According to HSE06, orthorhombic Al3GaPSb3 [Amm2] has a volume of the unit cell (16 atoms) of 431.1 Å³ and a volume per atom of 26.94 Å³.
At the PET-OMat-S (machine-learned potential) level, trigonal IrC6N6H3 [P-31m] shows a volume of the unit cell of 226.4 Å³ and a number of formula units Z of 1.
According to optB86b-vdW, trigonal Mg2Ti4CN [P-3m1] has a volume of the unit cell (Z = 1) of 119.4 Å³ and a volume per atom of 14.93 Å³.
According to PET-OMat-S (machine-learned potential), tetragonal Mo3FeAl2 [P4mm] has a volume of the unit cell of 87.94 Å³ and a number of formula units Z of 1.
At the r²SCAN level, orthorhombic FeB4 shows a volume of the unit cell (Z = 2) of 71.18 Å³.
At the r²SCAN+rVV10 level, tetragonal CeCl2F2 [I4/mmm] shows a volume of the unit cell of 273.6 Å³, a number of atoms in the cell of 10 and a volume per atom of 27.36 Å³.
At the r²SCAN level, triclinic Ag3Au5 [P-1] shows a volume of the unit cell of 279.5 Å³, a number of formula units Z of 2 and a volume per atom of 17.47 Å³.
At the HSE06 level, CaAg2GeS4 [I222] shows a volume of the unit cell (Z = 2) of 357.9 Å³ and a volume per atom of 22.37 Å³.
At the PBEsol level, orthorhombic V4WB2P2 [Cmce] shows a volume of the unit cell (Z = 4) of 410.4 Å³.
According to PET-MAD-S 1.6+D3(BJ) (machine-learned potential), monoclinic C2As2F12N2Te4 [P21/c] has a volume of the unit cell (Z = 2) of 805.2 Å³ and a volume per atom of 18.30 Å³.
According to MS-PBEl, infinite-layer CaCuO2 has a volume of the unit cell (4 atoms) of 48.44 Å³.
At the r²SCAN+rVV10 level, monoclinic RhRu4Ni3 [P2/m] shows a volume of the unit cell (8 atoms) of 99.79 Å³.